Calculated properties

At the DFT (r2SCAN) level, monoclinic TiTeSe [P2/m] shows a net moment per formula unit of 0.00 μB.

According to LAK, MnO2 [P42nm] has a magnetic moment of 0.00 μB per formula unit.